First-principles data

The (001) surface plane of strontium metasilicate (SrSiO₃) (space group P1̄) (2 O termination above O) was studied in DFT-r2SCAN, where its empty surface state depth below EC equals 0.15 eV and its mean tensile surface stress (τ11 + τ22)/2 equals 0.0 N/m.